{"compound": "Zn2MnSbO6", "space_group": "P21/m", "method": "r2SCAN+U", "average electron effective mass [m₀]": 1.90}